Calculations on Cs2SiAsP in P-1 with r2SCAN+rVV10 yield a largest longitudinal-mode acousto-optic figure of merit of 87.4 10⁻¹⁵ s³/kg and a maximum n⁷p²/(ρv) for Brillouin scattering of 1024.2 10⁻⁹ m² s/kg.